r2SCAN meta-GGA predicts that SrMgAg₂Zn₂ (P3̄m1) has a perceptual lightness L* of 86, a CIELAB red-green coordinate a* of 10, a b* value of 8 and a chroma (C*ab) of 13.

r2SCAN meta-GGA predicts that Zn2InAl (R-3m) has a perceptual lightness L* of 93, a CIELAB red-green coordinate a* of -1, a b* value of -2 and a chroma (C*ab) of 3.

r2SCAN meta-GGA gives LaIrPtAl₂ (P4/nmm) a perceptual lightness L* of 78, a CIELAB red-green coordinate a* of 1, a b* value of 2 and a chroma (C*ab) of 2.

r2SCAN meta-GGA gives TiNb₂Pt (P4₂/mmc) a perceptual lightness L* of 85, a CIELAB red-green coordinate a* of 0.00, a b* value of 1 and a chroma (C*ab) of 1.

r2SCAN meta-GGA predicts that HfCu₄Sn (F4̄3m) has a perceptual lightness L* of 86, a CIELAB red-green coordinate a* of 0.00, a b* value of 4 and a chroma (C*ab) of 4.

r2SCAN meta-GGA gives V₃CAs (Cmcm) a perceptual lightness L* of 80, a CIELAB red-green coordinate a* of 1, a b* value of 7 and a chroma (C*ab) of 7.

r2SCAN meta-GGA gives CaNiCu (Imma) a perceptual lightness L* of 82, a CIELAB red-green coordinate a* of 1, a b* value of 3 and a chroma (C*ab) of 3.

r2SCAN meta-GGA gives Sr₂RhCu₆Zn (C2/m) a perceptual lightness L* of 80, a CIELAB red-green coordinate a* of 2, a b* value of 0.00 and a chroma (C*ab) of 2.

r2SCAN meta-GGA gives U2Ni21B6 (Fm-3m) a perceptual lightness L* of 80, a CIELAB red-green coordinate a* of 0.00, a b* value of 2 and a chroma (C*ab) of 2.

r2SCAN meta-GGA predicts that VNi₉Ga₂ (P4/mmm) has a perceptual lightness L* of 86, a CIELAB red-green coordinate a* of -1, a b* value of 3 and a chroma (C*ab) of 3.

r2SCAN meta-GGA gives La₂PdPtSn₄ (Amm2) a perceptual lightness L* of 75, a CIELAB red-green coordinate a* of 2, a b* value of 0.00 and a chroma (C*ab) of 2.

r2SCAN meta-GGA predicts that Ca₃MgCu₂ (C2/m) has a perceptual lightness L* of 87, a CIELAB red-green coordinate a* of -3, a b* value of 7 and a chroma (C*ab) of 7.

r2SCAN meta-GGA gives Nb₁₄WIr (Cmmm) a perceptual lightness L* of 82, a CIELAB red-green coordinate a* of 0.00, a b* value of 3 and a chroma (C*ab) of 3.

r2SCAN meta-GGA predicts that VFeIr2 (P4/mmm) has a perceptual lightness L* of 84, a CIELAB red-green coordinate a* of -2, a b* value of 0.00 and a chroma (C*ab) of 2.

r2SCAN meta-GGA predicts that Sr₂ZrPd₃Sb₄ (P4̄m2) has a perceptual lightness L* of 69, a CIELAB red-green coordinate a* of 0.00, a b* value of 1 and a chroma (C*ab) of 1.

r2SCAN meta-GGA gives La₂Ni₄In₃ (Cmce) a perceptual lightness L* of 76, a CIELAB red-green coordinate a* of 0.00, a b* value of 0.00 and a chroma (C*ab) of 1.

r2SCAN meta-GGA gives CuIn₃ (Pnma) a perceptual lightness L* of 95, a CIELAB red-green coordinate a* of 0.00, a b* value of 0.00 and a chroma (C*ab) of 0.00.

r2SCAN meta-GGA gives Ni₄GeP (Pnma) a perceptual lightness L* of 79, a CIELAB red-green coordinate a* of -1, a b* value of 4 and a chroma (C*ab) of 4.

r2SCAN meta-GGA gives SrAgZnSi₂ (I4̄m2) a perceptual lightness L* of 72, a CIELAB red-green coordinate a* of 1, a b* value of -1 and a chroma (C*ab) of 2.

r2SCAN meta-GGA predicts that Ni3Ga4 (Ia-3d) has a perceptual lightness L* of 73, a CIELAB red-green coordinate a* of 3, a b* value of 2 and a chroma (C*ab) of 4.

r2SCAN meta-GGA predicts that Mg₂AgZn (P4/mmm) has a perceptual lightness L* of 94, a CIELAB red-green coordinate a* of 1, a b* value of 1 and a chroma (C*ab) of 2.

r2SCAN meta-GGA predicts that ZrPd₂Au₂ (C2/m) has a perceptual lightness L* of 78, a CIELAB red-green coordinate a* of -4, a b* value of 4 and a chroma (C*ab) of 6.

r2SCAN meta-GGA gives Ag₂Au₂In (C2/c) a perceptual lightness L* of 91, a CIELAB red-green coordinate a* of 0.00, a b* value of 11 and a chroma (C*ab) of 11.

r2SCAN+rVV10 predicts that Ba2Pd4SnBi3 (P-4m2) has a perceptual lightness L* of 71, a CIELAB red-green coordinate a* of 16, a b* value of 14 and a chroma (C*ab) of 21.

r2SCAN meta-GGA predicts that La2PtAu2 (C2/m) has a perceptual lightness L* of 71, a CIELAB red-green coordinate a* of 3, a b* value of 6 and a chroma (C*ab) of 7.

r2SCAN meta-GGA predicts that Hf6Al2N (Fm-3m) has a perceptual lightness L* of 74, a CIELAB red-green coordinate a* of 7, a b* value of -3 and a chroma (C*ab) of 8.

r2SCAN meta-GGA predicts that LaAl₆ (P4/nbm) has a perceptual lightness L* of 85, a CIELAB red-green coordinate a* of -1, a b* value of -6 and a chroma (C*ab) of 6.

r2SCAN meta-GGA gives La2PtGa7 (P-4m2) a perceptual lightness L* of 83, a CIELAB red-green coordinate a* of 0.00, a b* value of 4 and a chroma (C*ab) of 4.

r2SCAN meta-GGA gives LaCu₁₀In (Pmmm) a perceptual lightness L* of 83, a CIELAB red-green coordinate a* of 4, a b* value of 5 and a chroma (C*ab) of 6.

r2SCAN meta-GGA gives La₃NiIr₂Sn₃ (P6̄2m) a perceptual lightness L* of 75, a CIELAB red-green coordinate a* of 3, a b* value of -1 and a chroma (C*ab) of 3.

r2SCAN meta-GGA gives Y₅MgS₆ (C2/m) a perceptual lightness L* of 85, a CIELAB red-green coordinate a* of -5, a b* value of 36 and a chroma (C*ab) of 37.

r2SCAN meta-GGA predicts that NbNiAl (I4mm) has a perceptual lightness L* of 76, a CIELAB red-green coordinate a* of 0.00, a b* value of -2 and a chroma (C*ab) of 2.